First-principles data

Compound  Symmetry  System  Functional  Remark  Result
W$_5$V$_6$Nb  Immm  -  r2SCAN  -  mean Bader basin volume V$_{Bader}$ of Nb 15.7 Å³; mean Bader basin volume V$_{Bader}$ of V 10.5 Å³; mean Bader basin volume V$_{Bader}$ of W 19.3 Å³
Pt$_3$Zn$_2$O$_8$  C2/m  -  r2SCAN  -  mean Bader basin volume V$_{Bader}$ of Zn 10.3 Å³; mean Bader basin volume V$_{Bader}$ of Pt 12.6 Å³; mean Bader basin volume V$_{Bader}$ of O 11.5 Å³
NdK$_2$P$_5$O$_{15}$  Cc  -  r2SCAN  -  mean Bader basin volume V$_{Bader}$ of K 20.7 Å³; mean Bader basin volume V$_{Bader}$ of Nd 16.3 Å³; mean Bader basin volume V$_{Bader}$ of P 2.9 Å³; mean Bader basin volume V$_{Bader}$ of O 16.6 Å³
ZnSrBaTe$_3$  Pnma  -  r2SCAN+rVV10 shifted to the HSE06 gap  -  calculated E$_{onset}$ − E$_g$ 0.18 eV; direct absorption edge (α = 10 μm⁻¹) 3.23 eV; coefficient of direct absorption for 589 nm light 0.012 per μm; η$_{max}$ of an ideal 0.5 μm thick solar cell (direct transitions only) 15.8 %
Zn7P10  Fdd2  -  r2SCAN  -  max. phonon frequency 497 cm^-1; phonon band center 234 cm^-1; Θ$_D$ from the first moment of the phonon DOS 448 K; maximum phonon gap 66 cm^-1; zero-point energy (ZPE) 43.5 meV per atom; constant-volume specific heat capacity at 298 K 0.486 J/g·K
NaLiMn2Br6  R3  -  r2SCAN+U+rVV10  -  magnetic moment 0.0 μ_B/atom
ScBaB$_2$O$_6$  R-3  substitutional Ge on the B site, 1/8 substitution  PET-MAD-S 1.6 (machine-learned potential)  -  substitutional energy 1.7 eV
Zn$_2$CuPdEu$_4$  P-6m2  -  rVV10  -  magnetic moment 3.7 μ_B/atom
Y$_4$Se$_2$S  R-3m  -  r2SCAN+rVV10  -  absorption cross section per unit volume of a small sphere in water from 400 to 700 nm 36 μm²/μm³; absorption cross section per unit volume of a small sphere in water from 700 to 1350 nm 10 μm²/μm³
FePt6Ni  P4/mmm  +1.5% biaxial strain in the (001) plane  PBEsol  -  unit cell dimension a 5.513 Å; lattice parameter c 7.521 Å; density 18.67 g/cm3; mean distance to the closest neighbouring atom 2.707 Å; minimum first-shell distance around Fe 2.706 Å; maximum first-shell Fe–neighbour separation r$_{max}$ 2.757 Å
Cd$_2$Cs$_2$SeS$_2$  C2/m  -  r2SCAN+rVV10  -  electron effective mass 0.29 m_0
SnRhNd  P-62m  -  r2SCAN  -  position of the reflectivity dip 440 nm; reflectance R(λ$_{dip}$) 45 %
SnAg$_2$Sr$_3$  Cmmm  -  r2SCAN  metallic, and in good metals electrons carry most of the heat  B/G ratio 1.68; longitudinal speed of sound 3.30 km/s; v$_t$ 1.90 km/s; v$_m$ 2.11 km/s; characteristic Debye temperature Θ 201 K; theoretical minimum κ$_L$ 0.40 W/m·K
InCuZr  F-43m  cell parameters taken from ZrAuIn  LDA  -  minimum optical phonon frequency ω$_{min}$ at the Γ point (imaginary modes negative) 139.6 cm^-1
Ga$_3$In$_2$P$_3$S$_3$  Pmm2  600 K  r2SCAN  -  median v$_g$ of heat-carrying phonons along the κ$_{max}$ direction 1.8 km/s; median τ$_{ph}$ (heat carriers, highest-κ direction) 8.5 ps
SnPb$_2$CaCl$_8$  P2/m  -  r2SCAN+rVV10  -  Ca-site V$_{zz}$ 1.00 ×10²¹ V/m²; η$_Q$(Ca) 0.61; abs(C$_Q$) for Ca 0.990 MHz; highest NQR transition frequency for Ca 0.204 MHz; Pb-site V$_{zz}$ 4.94 ×10²¹ V/m²; η$_Q$(Pb) 0.99